Computed values

Q: What does VASP (PBE+U) give for the Zn point defect in the AlN host?
A: The trap energy ET − EV is 0.9442 eV and the luminescence photon energy is 4.06 eV.

Task: estimate the VASP (HSE06 on PBE+U geometries) result for Ba in Al16Ga20N36.
Answer: trap energy ET − EV 1.543 eV, log₁₀ of the hole capture coefficient Cp -12.0 cm³/s, DLTS peak temperature Tm 789 K and radiative capture coefficient for electrons 0.124 10⁻¹³ cm³/s

Q: What does VASP (PBE+U) give for Ba in a 10 nm thick Ga26In10N36 layer?
A: The trap energy ET − EV is 1.030 eV, the log10 of the Shockley–Read–Hall lifetime is -5.82 s and the log10(IQE) at J = 10 A cm⁻² is 1.91 %.

Task: estimate the HSE06 with charge correction, band edges from PBE+U corrected to HSE06 result for Hg in 1000 nm of Ga19In17N36, doped to 3e16 cm⁻³.
Answer: trap energy ET − EV 0.7621 eV

Task: estimate the HSE06 with charge correction, and PBE+U band edges corrected to HSE06 result for the silicon–germanium complex in GaN.
Answer: trap energy ET − EV 1.486 eV and luminescence photon energy 1.45 eV

Task: estimate the VASP (HSE06 on PBE+U geometries) result for Be in a 10 nm thick Ga21In15N36 layer.
Answer: trap energy ET − EV 0.8785 eV, log10 of the Shockley–Read–Hall lifetime -9.30 s and log10(IQE) at J = 10 A cm⁻² -2.26 %

Task: estimate the HSE06 with charge correction, and PBE+U band edges corrected to HSE06 result for the As point defect in the Al9Ga27N36 host.
Answer: trap energy ET − EV 0.7247 eV

Task: estimate the VASP (HSE06 on PBE+U geometries) result for the Li–O complex in 4-nm-thick Ga23In13N36.
Answer: trap energy ET − EV 0.6987 eV, classical barrier for electron capture 0.160 eV, log10 of the Shockley–Read–Hall lifetime -7.71 s and log10(IQE) at J = 10 A cm⁻² 0.956 %